Calculated properties

Q: What does r²SCAN give for Y4BS3 (space group Cmmm)?
A: The elastic modulus c44 is 51.9 GPa, the elastic modulus c55 is 88.7 GPa and the elastic modulus c66 is 52.0 GPa.

Task: estimate the r2SCAN+rVV10 result for ordered CdTe0.5S0.5 (space group R3m) (at a temperature of 300 K).
Answer: ω at 50% κ_ph accumulation 28 1/cm and ω at 90% κ_ph accumulation 70 1/cm